DFT results

crystal; symmetry; case; theory; result
Hg(AsF6)Cl; C2; -; r²SCAN+SOC; "SOC-induced valence-band spin splitting 7 meV; spin splitting of the conduction band 4 meV; spin-splitting coefficient α_CB 0.25 eV Å"
DyIBr; P21/m; on the lattice of LaIBr; rVV10; "mean distance to the closest neighbouring atom 3.021 Å; mean bond length between the Dy site and its 6 nearest neighbours 3.056 Å"